Calculated properties

Ag4Ba3CaF4Se2Te2 (I4mm) by DFT-r2SCAN -> unit-cell volume 731.3 Å³, number of formula units Z 2
MoNSc2 (P4/nmm) by DFT-r2SCAN -> conventional cell volume (Z = 20) 1233 Å³
Co3Fe2Mn (Cmmm) by MEAM (force field) -> cell volume V (Z = 2) 137.1 Å³, volume per atom 11.43 Å³
Ba3Lu2O6 (I4/mmm) by r2SCAN+D3(BJ)-ATM -> unit cell volume 392.5 Å³, number of atoms in the cell 22, volume per atom 17.84 Å³
La2MgMnO6 (R-3) by r2SCAN+U -> volume of the conventional unit cell (hexagonal axes) 350.1 Å³, number of atoms in the cell 30
Co2GaMn (Pm-3m) by PET-OMat-S (machine-learned potential) -> cell volume 187.4 Å³, number of formula units Z 4
Sb4Se7Sn (P-3m1) by vdW-DF2 -> cell volume 380.3 Å³, number of atoms in the cell 12
C10H17N3O5S (P2_1) by r2SCAN+rVV10 -> volume of the unit cell (72 atoms) 622.1 Å³, volume per atom 8.640 Å³
C2HfN6Nb7 (Pmm2) by revTPSS -> conventional cell volume 178.3 Å³, number of formula units Z 1
BaO6PbZr2 (P4/mmm) by PET-OMat-S+D3(BJ) (machine-learned potential) -> unit-cell volume 146.8 Å³, number of atoms in the cell 10, volume per atom 14.68 Å³
BeF6Th (I-4) by DFT-r2SCAN -> cell volume 248.2 Å³, number of atoms in the cell 16
AsN2PV4 (P-6m2) by DFT-PBEsol -> unit cell volume (Z = 1) 88.13 Å³
spinel Cr2MnO4 by rigid-ion Morse (force field) (remark: not the ground state) -> conventional cell volume (56 atoms) 616.0 Å³
CuTiW (I4mm) by vdW-DF2 -> cell volume V (Z = 2) 94.73 Å³
GaNaO2Ti2 (P-6m2) by DFT-r2SCAN -> unit cell volume 74.82 Å³, number of atoms in the cell 6
MoP (I41md) by r2SCAN+SOC -> cell volume 115.6 Å³, number of formula units Z 4
Al7Ti2 (Fmmm) by DFT-r2SCAN -> unit cell volume (36 atoms) 571.8 Å³
Ga8SSe3Te4 (P3m1) by PBE+D3(BJ) -> cell volume V 429.3 Å³, number of formula units Z 1
GaLuMn (P4/nmm) by DFT-r2SCAN -> unit cell volume (Z = 2) 116.7 Å³
AgAu2In3Y3 (P-62m) by DFT-r2SCAN -> volume of the unit cell 205.7 Å³, number of formula units Z 1
C2OZr3 (C2/m) by DFT-r2SCAN -> volume of the unit cell (24 atoms) 306.8 Å³, volume per atom 12.79 Å³
LiAgIn2Te4 (I-4) by DFT-PBEsol -> volume of the conventional unit cell (Z = 2) 522.4 Å³
Ba4Ga4Se12Sn (P-42_1c) by vdW-DF-cx -> cell volume (42 atoms) 1195 Å³
N (R-3c) by HSE06+D3 (remark: doubtful: two programs disagree under rev-vdW-DF2) -> unit cell volume (hexagonal axes, 48 atoms) 1010 Å³
pseudocubic CdIn2Se4 by DFT-HSE06 -> conventional cell volume (Z = 1) 206.6 Å³, volume per atom 29.51 Å³
BaNiSe2 (R-3m) by DFT-PBEsol -> unit cell volume (hexagonal axes) 281.9 Å³, number of atoms in the cell 12
Be7MnSb16Sn8 (I-4) by DFT-r2SCAN -> unit cell volume 1841 Å³, number of formula units Z 2, volume per atom 28.76 Å³
O8PbSn5 (P-1) by r2SCAN+rVV10 -> cell volume (Z = 1) 233.8 Å³
F5Na2Ni (C2/c) by r2SCAN+U -> unit cell volume (Z = 4) 389.4 Å³
As4Se3 (R-3m) by HSE06+D3(BJ) -> conventional cell volume (hexagonal axes) 442.7 Å³, number of formula units Z 3
Re2RuOs (P-6m2) by DFT-r2SCAN -> unit-cell volume (4 atoms) 56.80 Å³
CN (Pnnm) by DFT-r2SCAN -> unit-cell volume (Z = 4) 49.19 Å³